DFT results

Within r2SCAN, cubic MoSi [P213] is found to have a ΔHf of -0.32 eV/atom.
Within r²SCAN+rVV10, MnInCl3 [R-3] is found to have a ΔHf of -1.37 eV/atom.